Computed values

When SrNiIn$_3$ in No. 62 is calculated with r²SCAN, the ρλ product along the least favorable axis is 41.7 ×10⁻¹⁶ Ω m². We ran r²SCAN on KLiN2H4S2O6 in P21 and found that its max. EO coefficient r$_{ij}$ is 0.99 pm/V, its largest product of the cubed refractive index and the Pockels coefficient is 3.34 pm/V and its highest n³r normalized by the relative permittivity in the field direction is 0.70 pm/V. When La$_2$H$_2$TeS in No. 164 is calculated with r²SCAN, the average volume per atom is 20.5 A^3/atom. When LaYCu$_2$O$_4$ in No. 164 is calculated with AM05, the ΔE$_f$ is -2.27 eV/atom. We ran r²SCAN+rVV10 on Y$_5$InTe$_4$ in No. 87 and found that its average volume per atom is 29.2 A^3/atom. We ran r²SCAN on PbGe$_3$SSe$_3$ in No. 8 (-2.25% uniaxial strain along [010]) and found that its theoretical VBM–CBM gap is 0.39 eV. When a-Ta$_2$O$_5$-Bi$_2$O$_3$-GeO$_2$ (molar ratio 47.6:42.9:9.5) is calculated with r²SCAN+rVV10 (remark: a learned potential made the glass), the Cahill–Pohl κ$_{min}$ at room temperature is 0.58 W/m-K, the glass-limit thermal conductivity from Cahill's formula for T ≫ Θ$_D$ is 0.61 W/m-K, the longitudinal sound velocity is 3.17 km s⁻¹ and the transverse sound velocity v$_t$ is 1.75 km s⁻¹. When a substitutional F impurity at the S site (next to 3 Cd and 3 Pb) in Pb$_2$Cd$_2$SnS$_5$ in No. 166 (1 in 20) is calculated with HSE, the theoretical energy separation between the highest filled and lowest empty states is 0.000 eV. We ran r²SCAN+rVV10 on AcAgMgTe$_3$ in No. 11 and found that its d$_{NN}$(Ag–Te) is 2.82 angstrom, its d$_{NN}$(Mg–Te) is 2.88 angstrom and its d$_{NN}$(Ac–Te) is 3.32 angstrom. We ran r²SCAN+rVV10 on CsTlHgSe$_2$ in No. 13 and found that its average Bader volume per Cs atom is 39.3 Å³, its average Bader volume per Tl atom is 30.3 Å³, its average Bader volume per Hg atom is 26.0 Å³ and its average Bader volume per Se atom is 36.6 Å³. We ran PBEsol+DMFT on a neutral interstitial H atom in orthorhombic CaFeO$_3$ (40-atom cell) and found that its largest lasting magnetic moment of any d shell in the paramagnetic regime is 4.049 μ_B and its max. instantaneous d moment is 4.167 μ_B. We ran r²SCAN+rVV10 on a Fm$\bar{3}$m strontium oxide (100)/Fd$\bar{3}$m zinc chromite (100) stack and found that its interface separation energy is 1.40 J m-2, its shortest nearest-neighbor distance across the interface is 1.86 angstrom and its interface dipole Δ is -2.33 eV. We ran r²SCAN+rVV10 with HSE06 band edges on a substitutional Zr impurity at the Lu site in TlLuTe$_2$ in No. 166 and found that its unpaired electron count at charge +1 is 0.00, its unpaired electron count at charge 0 is 1 and its unpaired electron count at charge -1 is 2. We ran r²SCAN+rVV10 on Fr2PdP2 in Cmcm and found that its electron effective mass along a is 0.57 mₑ, its electron effective mass along [001] is 0.72 mₑ and its electron effective mass along the b axis is 0.83 mₑ. We ran strained cells' stresses (r²SCAN+rVV10) on TlSbO$_3$ in No. 148 (temperature: 300, carriers: holes, doping: 19) and found that its longitudinal modulus used as AMSET input is 78 GPa. We ran r²SCAN on the (010) surface of TiCuIn in Cmcm (ending in TiIn over Cu) and found that its m$_{loc}$ of the uppermost Ti sites is 0.75 μ_B. When InTaN in P3m1 is calculated with r²SCAN, the average volume per atom is 15.7 A^3/atom. When a ZrCoP(013) slab in No. 62 (no spin) is calculated with r²SCAN+rVV10, the surface energy σ is 2.42 J m-2. When V3Mo2 in R-3m (at 6 GPa) is calculated with r²SCAN, the lowest ω$_{opt}$(Γ) (< 0 if imaginary) is 213.5 cm-1. We ran r²SCAN+SOC on electrons in the conduction band of ZnIn$_2$SeS$_3$ in No. 10 and found that its highest power factor normalised by the relaxation time at room temperature with a Seebeck coefficient of magnitude no less than 100 microvolts per K is 1.8 ×10¹⁰ W/(m K² s) and its highest power factor normalised by the relaxation time at 600 K with a Seebeck coefficient of magnitude no less than 100 microvolts per K is 23 ×10¹⁰ W/(m K² s). When orthorhombic Lu$_2$Mo$_3$O$_{12}$ is calculated with HSE, the theoretical VBM–CBM gap is 5.49 eV. When AcRhPuO$_6$ in No. 149 is calculated with r²SCAN, the d$_{NN}$(Rh–O) is 2.03 angstrom, the d$_{NN}$(Pu–O) is 2.09 angstrom and the d$_{NN}$(Ac–O) is 2.51 angstrom. We ran r²SCAN+U on Tutton's salt Rb$_2$Ni(SO$_4$)$_2$·6H$_2$O and found that its stiffness coefficient c$_{11}$ is 41.3 GPa, its stiffness coefficient c$_{12}$ is 21.6 GPa, its stiffness coefficient c$_{13}$ is 24.5 GPa, its stiffness coefficient c$_{22}$ is 49.2 GPa, its stiffness coefficient c$_{23}$ is 15.4 GPa and its stiffness coefficient c$_{33}$ is 44.6 GPa. We ran r²SCAN+U on Y$_2$FeCrO$_6$ in No. 14 and found that its m*$_h$,b is 3.4 mₑ, its effective hole mass 11° away from the [10$\bar{1}$] direction is 4.0 mₑ and its effective hole mass 24° away from the [101] direction is 4.5 mₑ.